Simulation summary

tetragonal CN$_{2}$Nb$_{2}$V [I4/mmm] | PET-MAD-S 1.6 (machine-learned potential) | cell volume V: 125.5 Å³ | number of formula units Z: 2 | volume per atom: 10.46 Å³
tetragonal Mo$_{2}$Si$_{2}$TiZr [I4mm] | r2SCAN+SOC | cell volume V: 196.3 Å³ | number of formula units Z: 2